Calculated properties

Within r2SCAN meta-GGA, BaZnSn in P63/mmc is found to have a volume of the conventional unit cell (Z = 2) of 190.2 Å³.
intermetallic Ti6FeCo3Zn2 in I4mm was studied in DFT (PBEsol), where its volume of the conventional unit cell equals 319.9 Å³ and its number of atoms in the cell equals 24.
intermetallic Ru5Co3 in P3m1 was studied in PET-OMat-S (machine-learned potential), where its volume of the conventional unit cell (8 atoms) equals 102.5 Å³.
Within r2SCAN meta-GGA, intermetallic Ta8Au in I4/mmm is found to have a volume of the conventional unit cell of 322.0 Å³, a number of formula units Z of 2 and a volume per atom of 17.89 Å³.
Within r²SCAN+U, the lithium iron rhodium oxide LiFe2Rh3O8 in P4_332 is found to have a volume of the conventional unit cell (56 atoms) of 594.7 Å³.
Within DFT (PBEsol), intermetallic ScNiAl2 in Cmcm is found to have a volume of the conventional unit cell (Z = 4) of 249.1 Å³.
Within HSE06 hybrid DFT, Tl2Sn(BO3)2 in R-3m is found to have a volume of the conventional unit cell (hexagonal axes) of 516.1 Å³, a number of atoms in the cell of 33 and a volume per atom of 15.64 Å³.
Within MACE-MPA-0 (machine-learned potential), the magnesium molybdenum nitride MgMoN2 in P6_3/mmc is found to have a volume of the conventional unit cell (Z = 2) of 81.12 Å³.
Within PBE0, norsethite barium magnesium carbonate in R-3c is found to have a volume of the conventional unit cell (hexagonal axes, Z = 6) of 739.8 Å³.
SrLaZnNbO6 in P1 was studied in DFT (PBEsol), where its volume of the conventional unit cell equals 126.1 Å³ and its number of formula units Z equals 1.
W2VS5Te in P3m1 was studied in rVV10, where its volume of the conventional unit cell (Z = 1) equals 175.5 Å³.
MgHg2Zn3Te6 in Pmm2 was studied in r2SCAN meta-GGA, where its volume of the conventional unit cell equals 379.5 Å³ and its number of atoms in the cell equals 12.